Computed values

r2SCAN+rVV10 with HSE06 band edges gives Zn on Mg's site in MgZnSn2As4 [I-4] (in the growth that favours it most) a formation energy at the VBM for charge state 0 of 0.00 eV.
r2SCAN meta-GGA gives Sc2Ni2Sn [Immm] an average Bader charge of Sc of 1.51 e, an average Bader charge of Ni of -1.09 e and an average Bader charge of Sn of -0.86 e.
r2SCAN meta-GGA predicts that Pd2GaSn3 [R3m] has a net magnetic moment μ of 0.00 μB/atom.
r2SCAN meta-GGA predicts that Ca3Au2Al7 [R-3m] has a number of electrons in occupied 5d states per Au atom of 9.6, an occupied Au 5d band center relative to the Fermi level of -5.59 eV, a number of electrons in occupied 3p states per Al atom of 2.6 and an occupied Al 3p band center relative to the Fermi level of -3.13 eV.
r2SCAN meta-GGA gives Eu2MgIrO6 [P21/c] an average Bader charge of Eu of 1.95 e, an average Bader charge of Mg of 1.76 e, an average Bader charge of Ir of 1.88 e and an average Bader charge of O of -1.26 e.
r2SCAN meta-GGA gives CuAgGa4 [P4/mmm] a real relative permittivity (n² − k²) at 633 nm of -18 and an imaginary part of the relative permittivity at 633 nm of 35.
r2SCAN+rVV10 predicts that NaHg2F6 [C2/m] has a mean atomic volume of 16.0 A^3/atom.
r2SCAN meta-GGA gives Sn5SiC2 [R3m] a mean atomic volume of 22.8 A^3/atom.
r2SCAN+rVV10 gives a bcc W(110)/tetragonal PbTiO3(100) stack a closest atomic contact across the interface of 2.05 Å and an interface dipole potential of 1.31 eV.
r2SCAN+rVV10 gives C12H4F6 [C2/c] a number of electrons in occupied 2p states per C atom of 2.6, a centroid of the occupied C 2p PDOS (E_VBM = 0) of -5.24 eV, a number of electrons in occupied 1s states per H atom of 0.7, a centroid of the occupied H 1s PDOS (E_VBM = 0) of -6.07 eV, a number of electrons in occupied 2p states per F atom of 5.3 and a centroid of the occupied F 2p PDOS (E_VBM = 0) of -5.90 eV.
r2SCAN meta-GGA gives Hf2Co2Ga [Immm] an imaginary dielectric function ε_2 (interband only) at 0.5 eV of 47, an imaginary dielectric function ε_2 (interband only) at 0.75 eV of 48, an imaginary dielectric function ε_2 (interband only) at 1 eV of 38, an imaginary dielectric function ε_2 (interband only) at 1.25 eV of 30, an imaginary dielectric function ε_2 (interband only) at 1.5 eV of 26 and an imaginary dielectric function ε_2 (interband only) at 2 eV of 19.
r2SCAN meta-GGA predicts that TiAgIn [Cmcm] has a V_zz(Ti) of -1.88 ×10²¹ V/m², a η_Q(Ti) of 0.93, a magnitude of the Ti quadrupole coupling constant of 11.2 MHz, a Ti NQR frequency ν_NQR (highest line) of 2.18 MHz, a V_zz(Ag) of 1.20 ×10²¹ V/m² and a η_Q(Ag) of 0.84.